Task: estimate the r2SCAN meta-GGA result for the (041) facet of InCo2Tb2 (Cmmm).
Answer: work function φ 3.61 eV

Q: What does r2SCAN meta-GGA give for the (010) facet of CuZr2Ge4 (Cmcm)?
A: The work function φ is 4.22 eV.

Q: What does r2SCAN meta-GGA give for the (110) surface of Zr5Si2Te (I4/mcm) (ending in Zr2Te2 over 2 Zr)?
A: The work function φ is 3.16 eV.

Task: estimate the r2SCAN meta-GGA result for the (110) facet of Cr2GeS4 (Fd-3m) (top layer half a layer of S, then CrGeS2).
Answer: work function φ 5.36 eV

Q: What does r2SCAN meta-GGA give for the (001) facet of SnCoFe4 (P4/mmm)?
A: The work function φ is 4.48 eV.

Task: estimate the r2SCAN meta-GGA result for a (110) film of Y3ScIn4 (about 10 Å thick, with Zn for the outermost In).
Answer: work function φ 3.49 eV

Task: estimate the r2SCAN meta-GGA result for the (103) surface of CaRh2Si2 (I4/mmm) (ending in Rh over Si).
Answer: work function φ 3.96 eV

Q: What does r2SCAN meta-GGA give for the (10-10) facet of GaTi2C MAX phase (P6_3/mmc)?
A: The work function φ is 3.95 eV.

Task: estimate the GAM result for the (100) facet of WZrMn2O8 (Cmmm) (9.7 Å film) (remark: not the ground state).
Answer: work function φ 5.76 eV

Q: What does r2SCAN meta-GGA give for the (10-10) facet of SnGa5Ba5 (P-6m2) (top layer half a layer of Ba, then Ga)?
A: The work function φ is 2.17 eV.

Q: What does r2SCAN meta-GGA give for the (010) facet of ε-SnAg3 (Pmmn)?
A: The work function φ is 4.26 eV.

Task: estimate the r2SCAN meta-GGA result for the (10-11) surface of C14 YOs2 (P63/mmc) (ending in Os over YOs).
Answer: work function φ 3.52 eV